DFT results

[AMSET without the carriers' screening of phonons (r²SCAN's bands fitted to HSE06's, with spin-orbit coupling)] HfSnTe₄ (space group Cmc2₁): μ_h (AMSET, 600 K) = 67 cm²/(V s), AMSET power factor S²σ at optimal hole doping at 600 K = 10.7 μW/(cm K²), Seebeck coefficient calculated with AMSET at 600 K and a hole concentration of 10¹⁹ cm⁻³ = 264 μV/K, peak p-type ZT at 600 K with an assumed lattice thermal conductivity = 0.44, AMSET-calculated p-type mobility at 600 K along the axis with the second-highest mobility = 64 cm²/(V s), inverse hole lifetime due to polar phonons in the impurity-free crystal at 600 K = 63.0 per ps
[AMSET without the carriers' screening of phonons (r²SCAN's bands fitted to HSE06's, with spin-orbit coupling)] BaAu₂S₂ (space group I4₁/amd), temperature: 600, bands: hse06, carriers: holes, doping: 19: μ_h (AMSET, 600 K) = 4 cm²/(V s), AMSET-calculated p-type mobility at 600 K along the axis with the second-highest mobility = 6 cm²/(V s), relative contribution of polar optical phonons to hole scattering in the pure crystal at 600 K = 99 %, inverse hole lifetime due to polar phonons in the impurity-free crystal at 600 K = 496.8 per ps, hole mobility at p = 10¹⁹ cm⁻³ and 600 K (AMSET) = 4 cm²/(V s), σ (p = 10¹⁹ cm⁻³, 600 K, AMSET) = 7 S/cm
[AMSET without the carriers' screening of phonons (r²SCAN's bands fitted to HSE06's, with spin-orbit coupling)] pyrite-type CdSe2 (space group Pa-3): μ_h (AMSET, 600 K) = 21 cm²/(V s), AMSET power factor S²σ at optimal hole doping at 600 K = 21.0 μW/(cm K²), Seebeck coefficient calculated with AMSET at 600 K and a hole concentration of 10¹⁹ cm⁻³ = 430 μV/K, peak p-type ZT at 600 K with an assumed lattice thermal conductivity = 0.75, AMSET-calculated p-type mobility at 600 K along the axis with the second-highest mobility = 21 cm²/(V s), inverse hole lifetime due to polar phonons in the impurity-free crystal at 600 K = 167.8 per ps